Calculated properties

With LDA, we obtain for SrPbH2O2ClBr (P3m1) (+1.6% uniaxial strain along [11-20], other dimensions held) a reciprocal of the direction-averaged inverse hole effective mass of 1.808 mₑ, an E_strain of 0.996 meV atom⁻¹ and a uniaxial stress (tension positive) of 1.082 GPa.
Calculations on Cd2URuO8 (Cmmm) with r2SCAN yield a formation enthalpy of -1.8 eV per atom.
With r2SCAN, we obtain for MnCuAuGa (F-43m) a Mn spin moment magnitude (with SOC) of 4.00 μ_B and a total m_s (with SOC) of 4.06 μB per formula unit.
Calculations on amorphous Sn-Al-Si-Zn-O (cation ratio Sn:Al:Si:Zn = 49:26:16:9) with r2SCAN+rVV10 (remark: a learned potential made the glass) yield a mass per unit volume of 5.127 g/cm3, an elastic modulus of 130.103 GPa, a cation coordination number (mean) of 5.147, an average distance between bonded atoms of 1.947 Å and a formation energy per atom of -2.267 eV per atom.
With HSE06, we obtain for MgZnSi2P4 (I-4) a computed band gap of 2.0 eV.
Calculations on NaAgOsBr6 (P-31c) with r2SCAN+rVV10 shifted to the HSE06 gap yield a computed absorption onset relative to the band gap of 0.06 eV, a photon energy at which the direct absorption coefficient reaches 10 μm⁻¹ of 1.34 eV, a direct-transition absorption coefficient α(589 nm) of 4.6 per μm and an ideal solar conversion efficiency of a 0.5 micron thick PV cell without phonon-assisted absorption of 31.4 %.
With AM05, we obtain for SrRu2SiGe (I4mm) a mean density of states in a window of roughly ±0.4 eV centred on E_F of 0.468 states/eV per atom and a ΔE_mix vs. I4/mmm SrRu2Ge2 and I4/mmm SrRu2Si2 of -3.889 meV atom⁻¹.
Calculations on TiTaFeIr (F-43m) with PBEsol yield a mean density of states in a window of roughly ±0.2 eV centred on E_F of 0.787 states/eV per atom, an average electron speed at the Fermi level of 3.473 10⁵ m/s, a spin polarization near the Fermi level of 34.99 %, a Voigt–Reuss–Hill shear modulus of 64.47 GPa, a Young's modulus E in the Hill approximation of 177.2 GPa and a C11 of 297.0 GPa.
With r2SCAN, we obtain for YMoN3 (Ama2) (temperature: 300 K) a phonon frequency below which 50% of the heat is carried for a grain size of 100 nm of 95 cm-1 and a phonon frequency below which 90% of the heat is carried for a grain size of 100 nm of 313 cm-1.
With r2SCAN+rVV10 shifted to the HSE06 gap, we obtain for ordered Na0.5Li0.5Br (I-42d) a static index of refraction (electronic only) of 1.60, a high-frequency dielectric constant of 2.58, a n(589 nm) of 1.63, an optical anisotropy Δn in the long-wavelength limit of 0.002, a birefringence at 589 nm of 0.002 and an Abbe number V_d of 37.
With PET-MAD-S 1.6 (machine-learned potential), we obtain for Rh4Al (I4/m) a formation enthalpy of -0.4 eV per atom.
With r2SCAN, we obtain for ordered W0.25Mo0.75 (Pm-3n) a bulk modulus B_0 of 279 GPa.